Simulation summary

We ran r2SCAN+rVV10 on HgPuI2 [R3m] and found that its formation energy is -0.9 eV per atom.